Simulation summary

Calculations on tetragonal AgNaZnSiTe₄ [I-4, no. 82] with SCAN+rVV10 yield a unit cell volume of 491.1 Å³ and a number of formula units Z of 2.

Calculations on monoclinic RaTaNbSe₄ [Pm, no. 6] with HSE06 hybrid DFT yield a unit cell volume (Z = 2) of 367.9 Å³.

Calculations on trigonal Ge₂As₂Te₅ [P-3m1, no. 164] with DFT-LDA yield a unit cell volume of 237.6 Å³ and a number of atoms in the cell of 9.

Calculations on triclinic SbAs₂I₉ [P1, no. 1] with r2SCAN+rVV10 yield a unit cell volume of 928.3 Å³ and a number of atoms in the cell of 24.

With DFT-LDA, we obtain for cubic B₄P₃N [P-43m, no. 215] a unit cell volume (Z = 1) of 78.61 Å³.

With DFT (PBEsol), we obtain for cubic TaRuCoCu [F-43m, no. 216] a unit cell volume of 210.0 Å³ and a number of atoms in the cell of 16.

With r2SCAN+rVV10, we obtain for PuBrF6 [C2/m] a unit cell volume of 275.5 Å³ and a number of atoms in the cell of 16.

With DFT (PBEsol), we obtain for tetragonal CsTlClI [P4mm, no. 99] a unit cell volume (Z = 1) of 177.1 Å³ and a volume per atom of 44.28 Å³.

Calculations on SnAs3 [Pmm2] with r2SCAN meta-GGA yield a unit cell volume (Z = 1) of 93.16 Å³ and a volume per atom of 23.29 Å³.

Calculations on NaGeN [P63mc] with DFT (PBE) yield a unit cell volume (6 atoms) of 87.72 Å³.

Calculations on RbCu2VS4 [Ama2] with LAK yield a unit cell volume (Z = 4) of 755.2 Å³.

With r2SCAN meta-GGA, we obtain for Sr2AuP [Fm-3m] a unit cell volume of 423.8 Å³ and a number of atoms in the cell of 16.

Calculations on monoclinic Cd₂P₃Cl [C2/c, no. 15] with r2SCAN+rVV10 yield a unit cell volume of 531.4 Å³ and a number of formula units Z of 4.

With r2SCAN+rVV10, we obtain for monoclinic Tl₃LaCu₂Te₄ [C2/m, no. 12] a unit cell volume of 630.4 Å³ and a number of formula units Z of 2.

With r2SCAN meta-GGA, we obtain for monoclinic Hf₅Pt₂Cu₃In₃Sn₂ [Cm, no. 8] a unit cell volume of 609.0 Å³ and a number of formula units Z of 2.

Calculations on La2Au [Fm-3m] with DFT-LDA yield a unit cell volume (12 atoms) of 372.8 Å³.

Calculations on orthorhombic SiGe₃S₄Se₄ [Imm2, no. 44] with SevenNet-l3i5+D3(BJ) (machine-learned potential) (remark: doubtful: it relaxed to a cell whose proportions differ from the given one's by over 8%) yield a unit cell volume of 605.5 Å³, a number of formula units Z of 2 and a volume per atom of 25.23 Å³.

Calculations on cubic Mg₃HgO₄ [P-43m, no. 215] with DFT-LDA yield a unit cell volume of 101.5 Å³ and a number of atoms in the cell of 8.

Calculations on tetragonal Zn₄TeS₃ [I-42m, no. 121] with r2SCAN meta-GGA yield a unit cell volume (16 atoms) of 345.6 Å³ and a volume per atom of 21.60 Å³.

Calculations on Ba6Bi3N2 [I4/mmm] with HISS (remark: doubtful: it relaxed to a cell whose proportions differ from the given one's by over 8%) yield a unit cell volume (Z = 2) of 822.6 Å³.

With AM05, we obtain for monoclinic AuTeI [P2₁/c, no. 14] (remark: it relaxed far from the starting structure) a unit cell volume of 660.4 Å³ and a number of atoms in the cell of 12.

With r2SCAN meta-GGA, we obtain for rhombohedral Co₂Pt₂Ni₃ [R3m, no. 160] a unit cell volume (hexagonal axes, Z = 3) of 258.4 Å³.

With r2SCAN meta-GGA, we obtain for orthorhombic Pd₈Zn₃As₂ [Cmmm, no. 65] a unit cell volume (26 atoms) of 406.4 Å³.

With DFT (PBEsol), we obtain for tetragonal Ca₂YZn₃ [P4/mmm, no. 123] a unit cell volume of 137.6 Å³, a number of atoms in the cell of 6 and a volume per atom of 22.93 Å³.

With r2SCAN meta-GGA, we obtain for tetragonal ScTiIn₂ [P4/mmm, no. 123] a unit cell volume of 83.32 Å³ and a number of atoms in the cell of 4.

Calculations on orthorhombic In₄Al₂B₂SbAs₇ [Amm2, no. 38] with r2SCAN meta-GGA yield a unit cell volume (32 atoms) of 754.5 Å³.

Calculations on trigonal CoIr₂Si₆ [P-3m1, no. 164] with SevenNet-l3i5 (machine-learned potential) yield a unit cell volume of 131.0 Å³, a number of formula units Z of 1 and a volume per atom of 14.56 Å³.

With MACE-MPA-0 (machine-learned potential), we obtain for rhombohedral LaO [R3m, no. 160] a unit cell volume (hexagonal axes) of 130.0 Å³ and a number of atoms in the cell of 6.

Calculations on tetragonal InGa₂AlAs₄ [I-42m, no. 121] with HSE06 hybrid DFT yield a unit cell volume (16 atoms) of 387.4 Å³.

Calculations on tetragonal Rb₂Cu₂HfSe₄ [P4₂/mcm, no. 132] with r2SCAN meta-GGA yield a unit cell volume of 485.1 Å³ and a number of formula units Z of 2.

With DFT (PBEsol), we obtain for bcc Ti a unit cell volume (2 atoms) of 33.07 Å³.

With r2SCAN meta-GGA, we obtain for trigonal Li₂SrMgSb₂ [P-3m1, no. 164] a unit cell volume (Z = 1) of 144.7 Å³.